First-principles data

intermetallic NbV5Sn2 (P-4m2, #115) by r2SCAN meta-GGA → plasma frequency 1.40 eV, rms Fermi velocity 1.24 ×10⁵ m/s, lowest plasma frequency 1.32 eV, highest plasma frequency 1.54 eV